DFT results

Mg2Hg (No. 62)
functional: r2SCAN
reflectivity for light of wavelength 450 nm: 80 %
reflectivity for light of wavelength 550 nm: 77 %
reflectivity for light of wavelength 633 nm: 77 %
reflectivity for light of wavelength 650 nm: 76 %

Zn3(BO3)2 (P-1), holes
functional: HSE06 + SOC
maximum S²σ/τ at room temperature: 9.2 ×10¹⁰ W/(m K² s)
maximum S²σ/τ at 600 K: 12 ×10¹⁰ W/(m K² s)
maximum S²σ/τ at 900 K: 13 ×10¹⁰ W/(m K² s)

WSeS (No. 164), S-on-W antisite defect, under the most favorable growth conditions for the defect
functional: r²SCAN+rVV10 with HSE06 band edges
formation energy at the VBM for charge state +2: 4.60 eV
formation energy at the VBM for charge state +1: 4.25 eV
formation energy at the VBM for charge state 0: 4.00 eV
formation energy at the VBM for charge state -1: 4.76 eV
formation energy at the VBM for charge state -2: 6.11 eV

Rb2In2As2O (No. 12)
functional: r²SCAN+rVV10
mass per unit volume: 4.98 g/cm3
formation energy with respect to competing phases: -20 meV/atom
energy of cohesion: 3.20 eV/atom